First-principles data

Hf2N2O in Cmc21; PET-MAD-S 1.6 (machine-learned potential); unit cell volume (Z = 4) 407.0 Å³; volume per atom 20.35 Å³